DFT results

With SevenNet-0 (machine-learned potential), we obtain for Cd₂Zn₃MgO₆ in No. 8 a volume of the unit cell (Z = 2) of 330.3 Å³.